{"formula": "orthorhombic CuScZrSe4", "sg": "Imma, orthorhombic", "xc": "DFT (r2SCAN)", "lattice vibrational entropy at 50 K [J/(mol K)]": 28.0, "lattice vibrational entropy at 100 K [J/(mol K)]": 88.9, "lattice vibrational entropy at 200 K [J/(mol K)]": 186.2, "lattice vibrational entropy at 298 K [J/(mol K)]": 250.6, "lattice vibrational entropy at 600 K [J/(mol K)]": 369.6, "lattice vibrational entropy at 1000 K [J/(mol K)]": 457.8}
{"formula": "tetragonal MgPd2PtB", "sg": "P4/mmm, tetragonal", "xc": "DFT (r2SCAN)", "E above hull [meV/atom]": 80, "cohesive energy [eV/atom]": 4.86, "DOS at the Fermi level [per eV per atom]": 0.50, "bare linear specific-heat coefficient γ_b [mJ/(mol K²)]": 5.90, "theoretical density [g/cc]": 10.19, "energy of formation including the spin-orbit interaction [eV/atom]": -0.492}